At the GFN1-xTB (tight binding) level, γ-copper(I) iodide [F-43m] shows a conventional cell volume (8 atoms) of 237.5 Å³.
According to HSE06, BiCdTl3 [P21/m] has a conventional cell volume of 296.3 Å³ and a number of atoms in the cell of 10.
At the LAK level, TiGe [F-43m] shows a conventional cell volume (Z = 4) of 210.4 Å³.
At the r2SCAN level, Pt2CeLi2As2 [R-3m] shows a conventional cell volume (hexagonal axes, 21 atoms) of 376.3 Å³.